DFT results

Formula; Symmetry; Theory; Result
AuNiV4C2; P-6m2, No. 187; r²SCAN; "ε_2^inter(3 eV) 16; ε_2^inter(5 eV) 9.5"
Al2Ga9Ca3; Immm, No. 71; r²SCAN; "ε_2^inter(3 eV) 19; ε_2^inter(5 eV) 5.2"
NiCuSi; P21/m; r²SCAN; "ε_2^inter(0.5 eV) 49; ε_2^inter(0.75 eV) 36; ε_2^inter(1 eV) 34; ε_2^inter(1.25 eV) 37; ε_2^inter(1.5 eV) 27; ε_2^inter(2 eV) 14"
BiGaInAg; F-43m, No. 216; r²SCAN; "ε_2^inter(3 eV) 10; ε_2^inter(5 eV) 2.4"
AlCuTi; Cmcm, No. 63; r²SCAN; "ε_2^inter(3 eV) 14; ε_2^inter(5 eV) 12"
IrU2C2; I4/mmm, No. 139; r²SCAN; "ε_2^inter(0.5 eV) 44; ε_2^inter(0.75 eV) 42; ε_2^inter(1 eV) 40; ε_2^inter(1.25 eV) 40; ε_2^inter(1.5 eV) 25; ε_2^inter(2 eV) 20"
FeIr8; I4/mmm; r²SCAN; "ε_2^inter(3 eV) 19; ε_2^inter(5 eV) 7.8"
MgFeRh2; Fm-3m; r²SCAN; "ε_2^inter(0.5 eV) 10; ε_2^inter(0.75 eV) 6.9; ε_2^inter(1 eV) 12; ε_2^inter(1.25 eV) 30; ε_2^inter(1.5 eV) 33; ε_2^inter(2 eV) 30"
AcOs2Si2; I4/mmm; r²SCAN; "ε_2^inter(3 eV) 10; ε_2^inter(5 eV) 9.8"
ZrPtSn; P63mc; r²SCAN; "ε_2^inter(3 eV) 19; ε_2^inter(5 eV) 14"
AlIrFeTa; F-43m, No. 216; r²SCAN; "ε_2^inter(0.5 eV) 41; ε_2^inter(0.75 eV) 30; ε_2^inter(1 eV) 21; ε_2^inter(1.25 eV) 19; ε_2^inter(1.5 eV) 15; ε_2^inter(2 eV) 17"
Ga3Pd2Ce; P6/mmm, No. 191; r²SCAN; "ε_2^inter(3 eV) 10; ε_2^inter(5 eV) 9.1"
CuPt4Ca2P3; P-4m2, No. 115; r²SCAN; "ε_2^inter(3 eV) 9.3; ε_2^inter(5 eV) 6.5"
GaHf4C2As; P-6m2, No. 187; r²SCAN; "ε_2^inter(3 eV) 12; ε_2^inter(5 eV) 9.6"
Sc6As2PTe3; C2/m, No. 12; r²SCAN; "ε_2^inter(3 eV) 9.0; ε_2^inter(5 eV) 9.2"
Al5Y4La; P4/mmm, No. 123; r²SCAN; "ε_2^inter(0.5 eV) 22; ε_2^inter(0.75 eV) 16; ε_2^inter(1 eV) 22; ε_2^inter(1.25 eV) 34; ε_2^inter(1.5 eV) 39; ε_2^inter(2 eV) 31"
ZnIr2Nb; I4/mmm, No. 139; r²SCAN; "ε_2^inter(3 eV) 30; ε_2^inter(5 eV) 13"
CaYPtGa; Amm2; r²SCAN; "ε_2^inter(3 eV) 8.3; ε_2^inter(5 eV) 5.0"
Ga4CuSr; Cmcm, No. 63; r²SCAN; "ε_2^inter(0.5 eV) 112; ε_2^inter(0.75 eV) 73; ε_2^inter(1 eV) 55; ε_2^inter(1.25 eV) 51; ε_2^inter(1.5 eV) 41; ε_2^inter(2 eV) 24"
ZnAu2AgBa; I-4m2, No. 119; r²SCAN; "ε_2^inter(0.5 eV) 29; ε_2^inter(0.75 eV) 28; ε_2^inter(1 eV) 35; ε_2^inter(1.25 eV) 33; ε_2^inter(1.5 eV) 20; ε_2^inter(2 eV) 12"
In3PtZr12; P4/mmm, No. 123; r²SCAN; "ε_2^inter(0.5 eV) 84; ε_2^inter(0.75 eV) 71; ε_2^inter(1 eV) 54; ε_2^inter(1.25 eV) 40; ε_2^inter(1.5 eV) 30; ε_2^inter(2 eV) 19"
CuNiCoSi; F-43m, No. 216; r²SCAN; "ε_2^inter(3 eV) 8.6; ε_2^inter(5 eV) 7.2"
Pt2Rh3Nb3; Pmmm, No. 47; r²SCAN; "ε_2^inter(3 eV) 22; ε_2^inter(5 eV) 11"
SnCo2U2; P4/mbm, No. 127; r²SCAN; "ε_2^inter(0.5 eV) 87; ε_2^inter(0.75 eV) 57; ε_2^inter(1 eV) 41; ε_2^inter(1.25 eV) 32; ε_2^inter(1.5 eV) 32; ε_2^inter(2 eV) 27"
CuMoHf2; Fm-3m, No. 225; r²SCAN; "ε_2^inter(0.5 eV) 50; ε_2^inter(0.75 eV) 69; ε_2^inter(1 eV) 53; ε_2^inter(1.25 eV) 35; ε_2^inter(1.5 eV) 30; ε_2^inter(2 eV) 23"
Ga3Ho; Pm-3m, No. 221; r²SCAN; "ε_2^inter(3 eV) 14; ε_2^inter(5 eV) 5.9"
Pd3Sr2As3; Immm, No. 71; r²SCAN; "ε_2^inter(0.5 eV) 35; ε_2^inter(0.75 eV) 28; ε_2^inter(1 eV) 17; ε_2^inter(1.25 eV) 15; ε_2^inter(1.5 eV) 14; ε_2^inter(2 eV) 12"
Ag3Zr2; P4/nmm, No. 129; r²SCAN; "ε_2^inter(0.5 eV) 39; ε_2^inter(0.75 eV) 24; ε_2^inter(1 eV) 29; ε_2^inter(1.25 eV) 28; ε_2^inter(1.5 eV) 28; ε_2^inter(2 eV) 21"
BiAu2Mg2; P4/mbm, No. 127; r²SCAN; "ε_2^inter(0.5 eV) 76; ε_2^inter(0.75 eV) 53; ε_2^inter(1 eV) 26; ε_2^inter(1.25 eV) 16; ε_2^inter(1.5 eV) 15; ε_2^inter(2 eV) 31"
Ir2Ca2P; C2/c, No. 15; r²SCAN; "ε_2^inter(0.5 eV) 34; ε_2^inter(0.75 eV) 32; ε_2^inter(1 eV) 20; ε_2^inter(1.25 eV) 15; ε_2^inter(1.5 eV) 13; ε_2^inter(2 eV) 12"
SrNi2AsP; I4mm; r²SCAN; "ε_2^inter(0.5 eV) 53; ε_2^inter(0.75 eV) 38; ε_2^inter(1 eV) 20; ε_2^inter(1.25 eV) 12; ε_2^inter(1.5 eV) 9.3; ε_2^inter(2 eV) 6.1"
Ga4Y3Ge2; P-62m, No. 189; r²SCAN; "ε_2^inter(0.5 eV) 44; ε_2^inter(0.75 eV) 45; ε_2^inter(1 eV) 64; ε_2^inter(1.25 eV) 48; ε_2^inter(1.5 eV) 42; ε_2^inter(2 eV) 24"